{"compound": "WS2", "space_group": "R-3m", "method": "r2SCAN+D4", "magnetic moment [μB/formula unit]": 0.00}
{"compound": "CuO3Pr", "space_group": "No. 167", "method": "SOGGA", "remark": "other calculations of this phase find no net moment", "magnetic moment [μB/formula unit]": 1.51}
{"compound": "L12 MnNi3", "method": "DFT-LDA", "magnetic moment [μB/formula unit]": 4.89}
{"compound": "MgNi5Sc", "space_group": "No. 146", "method": "DFT (r2SCAN)", "magnetic moment [μB/formula unit]": 1.36}
{"compound": "LiNaO6V2", "space_group": "No. 15", "method": "DFT (r2SCAN)", "magnetic moment [μB/formula unit]": 0.00}
{"compound": "EuSi2", "space_group": "No. 139", "method": "DFT (PBEsol)", "remark": "another spin order may be lower", "magnetic moment [μB/formula unit]": 6.73}
{"compound": "Ba2SnTe3", "space_group": "C2/c", "method": "r2SCAN+rVV10", "magnetic moment [μB/formula unit]": 0.00}
{"compound": "CoNi2Ru2", "space_group": "No. 107", "method": "DFT (r2SCAN)", "remark": "doubtful; another spin order may be lower", "magnetic moment [μB/formula unit]": 3.21}
{"compound": "InLiZn", "space_group": "No. 194", "method": "DFT (r2SCAN)", "magnetic moment [μB/formula unit]": 0.00}
{"compound": "Cu5Ni4", "space_group": "No. 139", "method": "DFT (r2SCAN)", "magnetic moment [μB/formula unit]": 0.00}
{"compound": "ZrNi5B2", "space_group": "P21/m", "method": "DFT (r2SCAN)", "magnetic moment [μB/formula unit]": 0.00}
{"compound": "AcP", "space_group": "Fm-3m", "method": "r2SCAN+rVV10", "magnetic moment [μB/formula unit]": 0.00}